r2SCAN predicts that HfTiBS [P63mc] has a DOS near EF (about ±0.2 eV) of 0.432 states/eV per atom. PBEsol+SOC predicts that MnCo2Ge [#225] (under biaxial strain of +3% in the (001) plane) has a DOS near EF (about ±0.2 eV) of 0.340 states/eV per atom, a highest spin magnetic moment among all atomic sites of 3.022 μB and a maximum on-site orbital magnetic moment (absolute value) of 0.030 μB. In the lab, unstrained MnCo2Ge (Fm-3m) shows an ordered moment of 3.61 μB (for Mn, spin moment, neutron scattering). r2SCAN gives Pt2Ni3Cu5 [P-6m2] a DOS near EF (about ±0.4 eV) of 0.904 states/eV per atom. r²SCAN+rVV10 with HSE06 band edges predicts that Ag3PS4(010) [Pmn21] covered by Ag2BaS2(0001) [P-3m1] has an Ev(Ag2BaS2) - Ev(Ag3PS4) of -0.03 eV and an Ec(Ag2BaS2) - Ec(Ag3PS4) of -0.34 eV.